Simulation summary

Calculations on ReAlGe [P4/nmm] with evGW0 from r²SCAN yield a least direct gap by evGW0 of 1.09 eV.